We ran r2SCAN+rVV10 on Au3AsTe4 (space group Pmn21) and found that its density is 8.04 g/cm3, its energy relative to competing phases is 145 meV atom⁻¹ and its cohesive energy is 2.95 eV/atom. When Ti4MnRu3 (space group P4/mmm) is calculated with DFT (r2SCAN), the density is 7.94 g/cm3. When amorphous Al62Si20B18 oxide is calculated with r2SCAN+rVV10 (remark: a learned potential made the glass), the density is 2.678 g/cm3, the E is 100.467 GPa, the cation coordination number (mean) is 4.112, the average bond length d_avg is 1.709 Å and the per-atom formation energy is -3.007 eV/atom. When YC (space group Pna21) is calculated with r2SCAN+rVV10, the density is 4.90 g/cm3, the energy relative to competing phases is 26 meV atom⁻¹, the cohesive energy is 6.48 eV/atom and the DOS at the Fermi level is 0.31 per eV per atom.